Computed values

crystal  symmetry  case  functional  remark  result
AlNb5C2  No. 187  -  vdW-DF2  -  DOS within ~0.2 eV of E_F 0.670 states/eV per atom
Al4Ru2TaTi  No. 99  -  HSE06  -  DOS within ~0.2 eV of E_F 0.410 states/eV per atom
MoTa3Si2C2  No. 156  with the lattice vectors of Ta3MoGa2C2  r2SCAN  -  DOS within ~0.2 eV of E_F 0.485 states/eV per atom
RhPt3  No. 65  -  r2SCAN-L  -  DOS within ~0.2 eV of E_F 1.938 states/eV per atom; ⟨v_F⟩ 3.137 10⁵ m/s
Ru3Ti2Ta  No. 123  -  r2SCAN  -  DOS within ~0.2 eV of E_F 0.578 states/eV per atom
Sc3Sb2Te  P-3m1  on the lattice of Y3Sb2Te  r2SCAN  -  DOS within ~0.2 eV of E_F 0.468 states/eV per atom; G_H 26.48 GPa; isotropic Young's modulus in the Voigt–Reuss–Hill (VRH) scheme 62.72 GPa; elastic constant C11 70.16 GPa; elastic constant C12 16.14 GPa; elastic constant C13 14.22 GPa
MgCd3S3Se  No. 123  -  PBEsol  -  DOS within ~0.2 eV of E_F 0.109 states/eV per atom; G_H 38.95 GPa; isotropic Young's modulus in the Voigt–Reuss–Hill (VRH) scheme 100.6 GPa; elastic constant C11 141.8 GPa; elastic constant C12 50.47 GPa; elastic constant C13 49.51 GPa
HfTaV2O6  R3  at 10 GPa  PBEsol  -  DOS within ~0.2 eV of E_F 0.361 states/eV per atom; DOS spin polarization near E_F 80.64 %; highest spin magnetic moment among all atomic sites 1.915 μ_B
Cu2Ce2Mg(100)  No. 127  3.9 Å thick layer  HSE06  -  DOS within ~0.2 eV of E_F 0.690 states/eV per atom; DOS spin polarization near E_F 8.78 %; highest spin magnetic moment among all atomic sites 0.989 μ_B
Rh2Mo(001)  No. 62  16.4 Å thick layer  r2SCAN  -  DOS within ~0.2 eV of E_F 0.671 states/eV per atom
Pd4Au2Cu5  C2/m  (100) surface, 12.8 Å film  r2SCAN  doubtful  DOS within ~0.2 eV of E_F 0.356 states/eV per atom
TiMn2  Fd-3m  spins parallel  PBEsol  -  DOS within ~0.2 eV of E_F 1.275 states/eV per atom; DOS spin polarization near E_F 13.34 %; highest spin magnetic moment among all atomic sites 0.516 μ_B
SnZrSSe3  No. 8  ε_biax = +1.6% in the (100) plane, all other strains zero  r2SCAN+D3(BJ)-ATM  -  DOS within ~0.2 eV of E_F 0.143 states/eV per atom; strain energy 4.959 meV/atom; average in-plane stress (tensile positive) 1.907 GPa
NiIrZr2Ge4  No. 6  +1.5% axial strain in the [001] direction  LDA  -  DOS within ~0.2 eV of E_F 0.362 states/eV per atom
Ge3Si3C2  Pm  -  HSE06  -  DOS within ~0.2 eV of E_F 0.072 states/eV per atom
Ir6WZr  No. 123  with the lattice vectors of TaWIr6  HSE06  -  DOS within ~0.2 eV of E_F 0.224 states/eV per atom